{"formula": "rock-salt CsI", "observed": "CsI (Pm-3m): Grüneisen parameter 2.01", "xc": "DFT (PBEsol)", "remark": "doubtful", "mean Gruneisen parameter ⟨γ⟩ (300 K)": 1.657}